Calculated properties

amorphous Ge₀.₂Se₀.₈; r²SCAN+rVV10 (remark: a learned potential made the glass); density: 4.14 g/cm³
CsHgF₂ (I-4m2); r²SCAN; density: 5.70 g/cm³; cohesive energy: 2.76 eV/atom
Al₂V₂O₇ (C2/c); r²SCAN+U; density: 3.54 g/cm³; energy above competing phases: 80 meV/atom
CsKSi2 (P23); r²SCAN; density: 2.64 g/cm³; energy above competing phases: 16 meV/atom; cohesive energy: 2.86 eV/atom